Task: estimate the r2SCAN+rVV10 shifted to the HSE06 gap result for Br2 I2 K2 Pd1 (space group Pmm2).
Answer: refractive index at 589 nm (along a) 1.74, refractive index at 589 nm (along b) 2.23 and refractive index at 589 nm (along c) 2.19

Q: What does DFT (r2SCAN) give for O9 P3 Te1 (space group Cc)?
A: The theoretical non-polar reference's band gap is 1.22 eV.

Task: estimate the SevenNet-l3i5 (machine-learned potential) result for Nb2 Ta3 Ti4 (space group P-3m1).
Answer: energy of formation 0.04 eV/atom

Q: What does DFT (r2SCAN) give for C<sub>12</sub>H<sub>14</sub>N<sub>4</sub>O<sub>5</sub> (space group P-1)?
A: The r2SCAN gap without the coupling is 2.01 eV.